Q: What does r²SCAN give for Cu$_5$Pt$_2$B (space group Pbam, no. 55)?
A: The E$_f$ is -0.07 eV atom⁻¹.